First-principles data

We ran r2SCAN+U+rVV10 shifted to the HSE06 gap on CsKMnI4 [P2_1/m, #11] and found that its direct absorption edge (α = 1 μm⁻¹) is 4.53 eV, its calculated E_onset − E_g is 0.06 eV, its direct absorption edge (α = 10 μm⁻¹) is 4.97 eV, its direct absorption coefficient at 589 nm is 0.00 per μm and its ideal solar cell efficiency η (thickness L = 0.5 μm, direct absorption) is 0.0 %.
We ran r2SCAN+rVV10 on CuSb6O8(SO4)2 [P-1, #2] and found that its vibrational free energy F_vib at T = 50 K is 72 meV/atom, its vibrational free energy F_vib at T = 100 K is 69 meV/atom, its vibrational free energy F_vib at T = 200 K is 57 meV/atom, its vibrational free energy F_vib at T = 298 K is 38 meV/atom, its vibrational free energy F_vib at T = 600 K is -57 meV/atom and its vibrational free energy F_vib at T = 1000 K is -236 meV/atom.
When a (11-20)-oriented surface of Cs2SiH6 [P-3m1, #164] (d_slab = 5.7 Å) is calculated with DFT (PBEsol), the VBM depth below vacuum is 3.40 eV.
We ran DFT (r2SCAN) on ScMn2SiC [Cmcm, #63] and found that its worst-axis resistivity scaling figure of merit ρ_0 × λ is 26.7 ×10⁻¹⁶ Ω m² and its current spin polarization is 28 %.
When LiBiP2S6 [P-1, #2] is calculated with r2SCAN+rVV10, the E_above_hull is 4 meV/atom, the cohesive energy is 3.54 eV per atom, the theoretical density is 3.64 g/cm^3 and the formation energy with SOC is -0.536 eV per atom.
We ran DFT (r2SCAN) on Sr2AgIn2 [Amm2, #38] and found that its interband part of Im ε(ω) at a photon energy of 3 eV is 9.5 and its interband part of Im ε(ω) at a photon energy of 5 eV is 4.0.
When ThTlInF6 [P-6, #174] (+3% (0001) biaxial strain, out-of-plane dimension fixed) is calculated with DD-PBE0, the calculated band gap E_g is 4.57 eV.
We ran r2SCAN+U on V3O5 [P-1] and found that its E_above_hull is 0.0 meV/atom and its theoretical density is 4.69 g/cm^3. In the lab, V3O5 (P2/c) shows a density of 4.73 g/cm³.
We ran DFT (r2SCAN) on NdNiIn [P-62m] and found that its C_abs/V of a small sphere in water (400–700 nm) is 15 μm²/μm³ and its C_abs/V of a small sphere in water (700–1350 nm) is 5.7 μm²/μm³.
We ran DFT (r2SCAN) on Pd2Ni [P-3m1, #164] and found that its total magnetic moment per atom is 0.55 μ_B/atom.
We ran DFT (r2SCAN) on CrGa [R-3m, #166] and found that its mean Bader effective charge Q_B of Cr is 0.38 e and its mean Bader effective charge Q_B of Ga is -0.38 e.
When electrons in InGeS3 [P-31m] is calculated with HSE06 + spin-orbit coupling, the Seebeck coefficient (1e+18 cm⁻³ doping, 300 K) is -293 uV/K, the Seebeck coefficient (1e+19 cm⁻³ doping, 300 K) is -121 uV/K and the Seebeck coefficient (1e+20 cm⁻³ doping, 300 K) is -32 uV/K.
We ran DFT (r2SCAN) on La2Ni3ZnSn4 [P-4m2, #115] and found that its E_f is -0.57 eV per atom.
We ran DFT (r2SCAN) on TbPtSn [P-62m] and found that its ε′(633 nm) is 2.1 and its Im(ε) at 633 nm is 21.
We ran MACE-MPA-0 (machine-learned potential) on Sr2RuSe4 [I4/mmm, #139] and found that its volume per atom is 26.9 Å³/atom.
When Pa2AmO7 [R-3m] is calculated with DFT (r2SCAN), the NN Pa–O separation is 2.09 Å and the NN Am–O separation is 2.25 Å.
We ran DFT (r2SCAN) on Mg2Pd3Al2 [R-3m, #166] and found that its C_abs/V of a small sphere in water (400–700 nm) is 30 μm²/μm³ and its C_abs/V of a small sphere in water (700–1350 nm) is 4.0 μm²/μm³.
When MgIn4Se7 [P2_1, #4] is calculated with HSEsol, the calculated band gap E_g is 1.63 eV.
When K2CdO2 [Pbcn, #60] is calculated with DFT (r2SCAN), the root mean square displacement (RMSD) of K along the crystallographic a axis at 298 K is 0.135 Å, the rms displacement of K along the b axis at 298 K is 0.139 Å, the √⟨u_c²⟩ of K at 298 K is 0.145 Å, the root mean square displacement (RMSD) of Cd along the crystallographic a axis at 298 K is 0.130 Å, the rms displacement of Cd along the b axis at 298 K is 0.109 Å and the √⟨u_c²⟩ of Cd at 298 K is 0.088 Å.
When Ti3Ir [Fm-3m] is calculated with DFT (r2SCAN), the unscreened Drude plasma energy is 2.80 eV, the position of the lowest plasmon resonance is 13.43 eV, the solar absorptance of an opaque sample is 42 %, the T_vis of a 10 nm film is 18 % and the interband ε_2 averaged over 800–2500 nm is 43.
When Ca2IrPt3Ge4 [P-4m2, #115] is calculated with DFT (r2SCAN), the optical reflectivity R at 450 nm is 46 %, the optical reflectivity R at 550 nm is 59 %, the optical reflectivity R at 633 nm is 58 % and the optical reflectivity R at 650 nm is 59 %.
When RuRh4Al5 [P4/mmm, #123] is calculated with DFT (r2SCAN), the intrinsic resistivity at 300 K is 5.3 micro-ohm cm.
When Hf3Rh4Zn [R-3m, #166] is calculated with DFT (r2SCAN), the electric field gradient V_zz at Zn is 0.17 ×10²¹ V/m², the asymmetry parameter η of the Zn EFG tensor is 0.00, the abs(C_Q) for Zn is 0.491 MHz and the highest ν_NQR(Zn) is 0.147 MHz.
We ran r2SCAN+rVV10 on TaNi3(100) on SrMg(111) and found that its work of separation is 2.46 J/m^2 and its shortest distance across the interface is 2.39 Å.